Simulation summary

Q: What does PET-OMat-S (machine-learned potential) give for ScMg$_2$N (space group R$\bar{3}$m, No. 166)?
A: The unit cell volume (hexagonal axes, 12 atoms) is 213.7 Å³.

Q: What does r2SCAN give for Zn$_3$AgCa$_4$ (space group R$\bar{3}$m, No. 166)?
A: The unit cell volume (hexagonal axes) is 589.0 Å³ and the number of formula units Z is 3.

Task: estimate the r2SCAN+rVV10 result for Sn$_5$AgTe$_6$ (space group C2/m, No. 12).
Answer: unit cell volume 722.9 Å³ and number of atoms in the cell 24

Q: What does r2SCAN give for Li$_4$SiO$_4$ (space group P$\bar{4}$2$_1$c, No. 114)?
A: The unit cell volume (Z = 2) is 165.2 Å³.

Task: estimate the r2SCANh result for Ca6Cu5AuBiP5 (space group P-62m).
Answer: unit cell volume 357.3 Å³ and number of atoms in the cell 18

Q: What does PET-MAD-S 1.6 (machine-learned potential) give for In$_4$N$_3$Sb (space group Pmm2, No. 25)?
A: The unit cell volume is 152.0 Å³, the number of formula units Z is 1 and the volume per atom is 19.00 Å³.

Q: What does SOGGA give for Pd$_2$LaMgLi (space group F222, No. 22)?
A: The unit cell volume is 392.7 Å³ and the number of formula units Z is 4.

Q: What does SevenNet-l3i5 (machine-learned potential) give for SnNi$_2$Ru (space group Fm$\bar{3}$m, No. 225)?
A: The unit cell volume (16 atoms) is 221.2 Å³ and the volume per atom is 13.82 Å³.

Task: estimate the r2SCAN-L result for NbN (space group R3m, No. 160).
Answer: unit cell volume (hexagonal axes, Z = 6) 130.4 Å³

Q: What does r2SCAN give for Nb$_2$Zn$_3$K$_2$S$_9$ (space group P1, No. 1)?
A: The unit cell volume is 432.0 Å³ and the number of atoms in the cell is 16.

Task: estimate the r2SCAN+D3(BJ)-ATM result for Rb2HOBr (space group P21/m).
Answer: unit cell volume (Z = 2) 258.2 Å³

Task: estimate the rVV10 result for C$_2$H$_6$Cl$_2$STe (space group P2$_1$, No. 4).
Answer: unit cell volume 362.6 Å³ and number of formula units Z 2

Q: What does RPBE give for ordered NiGe$_{0.25}$Si$_{0.75}$ (space group R3, No. 146)?
A: The unit cell volume (hexagonal axes) is 293.7 Å³, the number of atoms in the cell is 24 and the volume per atom is 12.24 Å³.

Q: What does AM05 give for FeLiK$_2$F$_6$ (space group P$\bar{3}$m1, No. 164)?
A: The unit cell volume is 147.0 Å³, the number of formula units Z is 1 and the volume per atom is 14.70 Å³.

Q: What does r2SCAN give for CeCaK$_2$O$_4$ (space group P2/m, No. 10)?
A: The unit cell volume (8 atoms) is 132.4 Å³.

Q: What does rigid-ion Morse (force field) give for GeSiO$_4$ (space group P6$_3$, No. 173) (remark: doubtful)?
A: The unit cell volume is 226.3 Å³ and the number of formula units Z is 2.

Task: estimate the r2SCAN result for pyrite-type MgF$_2$.
Answer: unit cell volume 120.2 Å³ and number of atoms in the cell 12

Q: What does r2SCAN give for D8m V$_5$Si$_3$?
A: The unit cell volume (32 atoms) is 416.0 Å³ and the volume per atom is 13.00 Å³.

Q: What does PBEsol give for GeSi$_2$O$_6$ (space group C222, No. 21)?
A: The unit cell volume (18 atoms) is 267.6 Å³.

Q: What does PBE give for tetragonal SmRh₂Si₂ (space group #139)?
A: The unit cell volume is 168.6 Å³, the number of formula units Z is 2 and the volume per atom is 16.86 Å³.

Q: What does r2SCAN give for CuHf$_2$Ge$_4$ (space group Cmcm, No. 63)?
A: The unit cell volume (Z = 4) is 469.8 Å³ and the volume per atom is 16.78 Å³.

Task: estimate the PBEsol result for wurtzite SiGe (space group P63mc).
Answer: unit cell volume 86.68 Å³ and number of atoms in the cell 4

Task: estimate the PBEsol result for Ga$_2$C (space group P6$_3$/mmc, No. 194).
Answer: unit cell volume (6 atoms) 81.32 Å³

Q: What does r2SCAN give for Co$_2$LaKO$_6$ (space group C2/c, No. 15)?
A: The unit cell volume (40 atoms) is 638.0 Å³.

Q: What does PBEsol give for rock-salt AgCl?
A: The unit cell volume (8 atoms) is 161.8 Å³.

Task: estimate the r2SCAN result for SnHgNa$_2$ (space group F$\bar{4}$3m, No. 216).
Answer: unit cell volume 377.6 Å³ and number of atoms in the cell 16

Task: estimate the PET-OMAD-S (machine-learned potential) result for AgSbSe$_2$ (space group P3m1, No. 156).
Answer: unit cell volume (4 atoms) 115.8 Å³

Task: estimate the r2SCAN result for tetragonal Tl₂ZnSnS₄ (space group #121).
Answer: unit cell volume 401.0 Å³ and number of atoms in the cell 16

Q: What does BEEF-vdW give for ZnNiV$_4$ (space group P4/mmm, No. 123)?
A: The unit cell volume (6 atoms) is 78.86 Å³ and the volume per atom is 13.14 Å³.

Q: What does r2SCAN give for rock-salt ScP (space group Fm$\bar{3}$m, No. 225)?
A: The unit cell volume is 151.0 Å³ and the number of atoms in the cell is 8.

Task: estimate the r2SCAN result for Al$_5$Sr$_3$P (space group Pmmn, No. 59).
Answer: unit cell volume 914.0 Å³ and number of formula units Z 4

Task: estimate the LDA result for PdNi$_2$Co (space group P2/m, No. 10).
Answer: unit cell volume 44.74 Å³, number of formula units Z 1 and volume per atom 11.18 Å³